First-principles data

CdI2/SnS2 van der Waals heterostructure
functional: HSE06 with r²SCAN's spin-orbit shift
theoretical energy gap of the bottom layer: 2.46 eV
theoretical energy gap of the top layer: 3.12 eV

MoSeTe/WSSe van der Waals heterostructure
functional: HSE06 with r²SCAN's spin-orbit shift
theoretical energy gap of the bottom layer: 1.90 eV
theoretical energy gap of the top layer: 1.59 eV